calcite-type vanadium borate; r2SCAN+U; wavenumber of the softest optical phonon 249 cm⁻¹